{"compound": "Pd2Mn3", "space_group": "P4/mmm, tetragonal", "method": "LDA", "remark": "not the ground state; doubtful", "total magnetic moment per atom [μ_B/atom]": 1.79}
{"compound": "V2SrO4Se2", "space_group": "P1, triclinic", "method": "r²SCAN", "remark": "the magnetic order is undecided", "total magnetic moment per atom [μ_B/atom]": 0.34}
{"compound": "Hf2Ni2AlSb", "space_group": "I-42d", "method": "r²SCAN", "total magnetic moment per atom [μ_B/atom]": 0.00}
{"compound": "Pb2BaCl6", "space_group": "P-31m, trigonal", "method": "r²SCAN", "total magnetic moment per atom [μ_B/atom]": 0.00}
{"compound": "U2RaRb2O7", "space_group": "I4/mmm, tetragonal", "method": "r2SCAN+U", "total magnetic moment per atom [μ_B/atom]": 0.00}
{"compound": "Al4Os8Ge3Si6", "space_group": "Cc, monoclinic", "method": "PBEsol", "total magnetic moment per atom [μ_B/atom]": 0.00}
{"compound": "D019 Co3Mo", "space_group": "P63/mmc, hexagonal", "method": "r²SCAN", "total magnetic moment per atom [μ_B/atom]": 0.48}
{"compound": "Sb3Te5", "space_group": "I4/mmm, tetragonal", "method": "r2SCAN+rVV10", "total magnetic moment per atom [μ_B/atom]": 0.00}
{"compound": "Sb2CrS6", "space_group": "C2/m, monoclinic", "system": "nanosheet, 2 monolayers", "method": "BEEF-vdW", "total magnetic moment per atom [μ_B/atom]": 0.25}
{"compound": "GdMnSbO6", "space_group": "P312", "method": "r2SCAN+U", "total magnetic moment per atom [μ_B/atom]": 0.00}
{"compound": "FeCuP2O7", "space_group": "P1, triclinic", "method": "r2SCAN+U", "total magnetic moment per atom [μ_B/atom]": 0.00}
{"compound": "BiMnO5As", "space_group": "P-1, triclinic", "method": "r2SCAN+U", "total magnetic moment per atom [μ_B/atom]": 0.00}